orthorhombic CuC6N2H4SCl in Ima2, No. 46 | r²SCAN+rVV10 shifted to the HSE06 gap | calculated absorption edge offset above Eg: 0.09 eV | direct absorption edge (α = 10 μm⁻¹): 1.88 eV | ideal PCE at 0.5 μm absorber thickness (direct transitions only): 25.9 %
SrYOsO6 in P-31c | r²SCAN | Os magnetic moment: 0.45 μB | O magnetic moment: 0.03 μB
film of tetragonal CuAl2(211) on monoclinic TaTe2(20-1) | r²SCAN+rVV10 | work of separation (WoS): 0.80 J/m2 | shortest interatomic distance across the interface: 2.53 Å | ΔΦ (film relative to the substrate): -0.71 eV
tetragonal Ca4BiAsN in I4mm, No. 107 | r²SCAN+rVV10 | average Bader charge of Ca: 1.39 e | average Bader charge of Bi: -1.75 e | average Bader charge of As: -1.94 e | average Bader charge of N: -1.89 e
Zr2WHf2C5 in R-3m | r²SCAN | average volume per atom: 12.2 A^3/atom
zircon-type TaBO4, temperature: 300 K | r²SCAN | lattice thermal conductivity along the a axis: 43 W m⁻¹ K⁻¹ | LTC along the b-axis: 43 W m⁻¹ K⁻¹ | κph ∥ c: 52 W m⁻¹ K⁻¹
ScNiIrSi2 in I-4m2 | r²SCAN | Ni-site μ_spin magnitude (incl. SOC): 0.23 μB
triclinic Bi16HgZr15O56 in P1, No. 1 | HSE | calculated band gap: 1.44 eV
Tl5Pu3O12 in P-62m | r²SCAN | net magnetization: 0.16 T | DOS spin polarization at EF: 100 %
cinnabar (HgS) in P3_221, No. 154 | r²SCAN | high-frequency dielectric constant ε∞ (r2SCAN): 7.63; vs expt.: electronic permittivity = 6.25 (α, in the basal plane)
monoclinic YPtTiTe5 in C2/m, No. 12 | r²SCAN+rVV10 | ΔEf: -0.92 eV per atom
hexagonal Fr6O2IBr in P-6m2, No. 187 | r²SCAN+D3(BJ)-ATM (remark: doubtful) | hole conductivity effective mass (directional harmonic mean): 4.191 m_0